AlIn2P2As (space group No. 8), under 2 GPa by HSE06 => min. optical phonon freq. at Γ (imag. as negative) 46.21 cm-1
C17H19IN2O (space group No. 2) by r2SCAN+rVV10 => energy offset between the first and second valence bands 0.01 eV
NaCsGeF6 (space group No. 149) by GGA-PBEsol => min. optical phonon freq. at Γ (imag. as negative) 45.11 cm-1, mean high-frequency relative permittivity 1.901, n_avg (long-wavelength limit, mean over directions) 1.379, optical birefringence (extraordinary minus ordinary) 0.007
Sc4SeS3 (space group P63/mmc) by r²SCAN => average Bader volume of Sc 10.9 Å³, average Bader volume of Se 28.5 Å³, average Bader volume of S 24.8 Å³